DFT results

According to r2SCAN with HSE06 band edges, H in an interstitial position in Bi2O21S6 in P-1 (in the growth that favours it most) has a formation energy with Fermi level at valence band top (charge +1) of -2.29 eV and a formation energy with Fermi level at valence band top (charge -1) of 4.18 eV. According to r2SCAN with HSE06 band edges, a Sn substitutional on Bi in monoclinic Ba2BiO6Sb (in the growth that favours it most) has a formation energy with Fermi level at valence band top (charge +1) of -1.13 eV, a formation energy with Fermi level at valence band top (charge 0) of 1.32 eV and a formation energy with Fermi level at valence band top (charge -1) of 3.30 eV.